Within vdW-DF-cx, rutile chromium(IV) oxide is found to have a net magnetic moment per formula unit of 2.00 μB.
the magnesium zirconium silicide MgZr2Si2 in #127 was studied in r2SCAN meta-GGA, where its net moment per formula unit equals 0.00 μB.
Within r2SCAN meta-GGA, hexagonal lithium zinc antimonide is found to have a total spin moment of 0.00 μB per formula unit.
intermetallic W2FeSn in #139 was studied in r2SCAN meta-GGA (remark: the magnetic order is undecided), where its magnetic moment equals 2.29 μB per formula unit.
Within HSE06+D3, IrTe6Cl3 in R-3c is found to have a magnetic moment per formula unit of 0.00 μB.
Within r2SCAN+U, the barium yttrium iron oxide Ba4Y2Fe2O11 in #26 is found to have a magnetic moment of 0.00 μB per formula unit.
Within HSE06 hybrid DFT, the thorium hafnium nitride ThHf2N4 in #63 is found to have a total spin moment of 0.00 μB/formula unit.
the calcium yttrium sulfide CaY2S4 in #10 was studied in r2SCAN+rVV10, where its total spin moment equals 0.00 μB per formula unit.